DFT results

When P4/mmm K2PtCl4(111) on P4/mmm K2PdCl4(111) is calculated with r2SCAN+rVV10 with HSE06 band edges, the valence-band offset (K2PtCl4 minus K2PdCl4) is 0.765 eV and the conduction-band offset (K2PtCl4 minus K2PdCl4) is 0.788 eV.

When R-3c TeO3(01-12) on Cmc21 Y3GaO6(110) is calculated with r2SCAN+rVV10 with HSE06 band edges, the valence-band offset (TeO3 minus Y3GaO6) is -1.77 eV and the conduction-band offset (TeO3 minus Y3GaO6) is -4.06 eV.

When a P2_1/c Ba3As14 (010)/P6_3mc CdBr2 (0001) [4H polytype] heterostructure is calculated with r2SCAN+rVV10 with HSE06 band edges, the valence-band offset (Ba3As14 minus CdBr2) is 3.08 eV and the conduction-band offset (Ba3As14 minus CdBr2) is 0.95 eV.

We ran r2SCAN+rVV10 with HSE06 band edges on a Pnma Sb2Se3 (100)/Pna2_1 CdP2 (100) heterostructure and found that its valence-band offset (Sb2Se3 minus CdP2) is -0.51 eV and its conduction-band offset (Sb2Se3 minus CdP2) is -1.29 eV.

When a F-43m YNiBi (110)/F-43m AlSb (110) heterostructure is calculated with r2SCAN+rVV10 with HSE06 band edges, the valence-band offset (YNiBi minus AlSb) is 1.09 eV and the conduction-band offset (YNiBi minus AlSb) is -0.25 eV.

When an I-42d ZnGeAs2 (110)/P-4m2 Si3Ge (112) [diamond structure (110)] heterostructure is calculated with r2SCAN+rVV10 with HSE06 band edges (remark: not checked against measurements), the valence-band offset (ZnGeAs2 minus Si3Ge) is -0.01 eV and the conduction-band offset (ZnGeAs2 minus Si3Ge) is 0.19 eV.

In the lab, the interface of Ge with PbTe shows a valence band offset of 0.35 eV (in size, (110) face, amorphous Ge overlayer, staggered gaps, photoemission). We ran r2SCAN+rVV10 with HSE06 band edges on a Fd-3m Ge (100)/Fm-3m PbTe (100) heterostructure and found that its valence-band offset (Ge minus PbTe) is 0.802 eV and its conduction-band offset (Ge minus PbTe) is 1.09 eV.

We ran r2SCAN+rVV10 with HSE06 band edges on Pnnm RuSb2(010) on F-43m GaSb(110) and found that its valence-band offset (RuSb2 minus GaSb) is -0.61 eV and its conduction-band offset (RuSb2 minus GaSb) is -0.70 eV.

When a P-3m1 La2O3 (01-11)/R-3m GaGeTe (0001) heterostructure, coincidence cell 2 is calculated with r2SCAN+rVV10 with HSE06 band edges, the valence-band offset (La2O3 minus GaGeTe) is -1.38 eV and the conduction-band offset (La2O3 minus GaGeTe) is 3.09 eV.

We ran r2SCAN+rVV10 with HSE06 band edges on P-4m2 AlGaAs2(100) [zincblende (110)] on I-42d CuInSe2(110) (remark: not checked against measurements) and found that its valence-band offset (AlGaAs2 minus CuInSe2) is 0.05 eV and its conduction-band offset (AlGaAs2 minus CuInSe2) is 1.06 eV.

We ran r2SCAN+rVV10 with HSE06 band edges on F-43m SiGe(110) on Fm-3m RbCl(100), fit 4 and found that its valence-band offset (SiGe minus RbCl) is 2.29 eV and its conduction-band offset (SiGe minus RbCl) is -3.00 eV.

We ran r2SCAN+rVV10 with HSE06 band edges on an I4/mcm SrS2 (112)/P6_3/mmc WSe2 (0001) heterostructure and found that its valence-band offset (SrS2 minus WSe2) is 0.71 eV and its conduction-band offset (SrS2 minus WSe2) is 1.67 eV.

We ran r2SCAN+rVV10 with HSE06 band edges on a P-3m1 SrMg2As2 (10-11)/Pmc2_1 InGaN2 (110) [wurtzite (10-10)] heterostructure and found that its valence-band offset (SrMg2As2 minus InGaN2) is 0.82 eV and its conduction-band offset (SrMg2As2 minus InGaN2) is 1.08 eV.

When I-42d AgInSe2(103) on P63/mmc WS2(0001) is calculated with r2SCAN+rVV10 with HSE06 band edges, the valence-band offset (AgInSe2 minus WS2) is -0.226 eV and the conduction-band offset (AgInSe2 minus WS2) is -0.848 eV.

We ran r2SCAN+rVV10 with HSE06 band edges on a F-43m InAs (110)/R-3 CaSnO3 (01-12) heterostructure and found that its valence-band offset (InAs minus CaSnO3) is 2.87 eV and its conduction-band offset (InAs minus CaSnO3) is -1.64 eV.

We ran r2SCAN+rVV10 with HSE06 band edges on a Pnma GeSe (100)/R-3m RbYS2 (11-20) heterostructure and found that its valence-band offset (GeSe minus RbYS2) is 1.43 eV and its conduction-band offset (GeSe minus RbYS2) is -0.46 eV.

When a P6_3mc GaN (10-10)/Pmn2_1 AgCd2GaS4 (110) heterostructure is calculated with r2SCAN+rVV10 with HSE06 band edges, the valence-band offset (GaN minus AgCd2GaS4) is -0.634 eV and the conduction-band offset (GaN minus AgCd2GaS4) is 0.340 eV.

We ran r2SCAN+rVV10 with HSE06 band edges on a R-3c PrAlO3 (10-14)/Pnma LaGaO3 (001) heterostructure (remark: 4f levels left out) and found that its valence-band offset (PrAlO3 minus LaGaO3) is -0.0607 eV and its conduction-band offset (PrAlO3 minus LaGaO3) is -0.121 eV.

We ran r2SCAN+rVV10 with HSE06 band edges on a F-43m ScNiSb (110)/F-43m ZnTe (110) heterostructure and found that its valence-band offset (ScNiSb minus ZnTe) is 1.34 eV and its conduction-band offset (ScNiSb minus ZnTe) is -0.334 eV.

We ran r2SCAN+rVV10 with HSE06 band edges on a Pnma CaZrO3 (010)/F-43m GaP (110) heterostructure and found that its valence-band offset (CaZrO3 minus GaP) is -3.13 eV and its conduction-band offset (CaZrO3 minus GaP) is 0.29 eV.

We ran r2SCAN+rVV10 with HSE06 band edges on an I-4 InPS4 (100)/P6_3mc AlN (10-10) heterostructure and found that its valence-band offset (InPS4 minus AlN) is 0.891 eV and its conduction-band offset (InPS4 minus AlN) is -1.29 eV.

We ran r2SCAN+rVV10 with HSE06 band edges on a R-3c Cr2O3 (10-11)/I4_1/a HfGeO4 (001) heterostructure and found that its valence-band offset (Cr2O3 minus HfGeO4) is 1.73 eV and its conduction-band offset (Cr2O3 minus HfGeO4) is 0.03 eV.

We ran r2SCAN+rVV10 with HSE06 band edges on R-3m BaSiF6(11-20) on R-3m TlErS2(0001) (remark: 4f levels left out) and found that its valence-band offset (BaSiF6 minus TlErS2) is -6.33 eV and its conduction-band offset (BaSiF6 minus TlErS2) is 2.18 eV.

We ran r2SCAN+rVV10 with HSE06 band edges on a P6_3/mmc MoS2 (0001)/P-3m1 La2O2Se (0001) heterostructure and found that its valence-band offset (MoS2 minus La2O2Se) is -0.56 eV and its conduction-band offset (MoS2 minus La2O2Se) is -2.38 eV.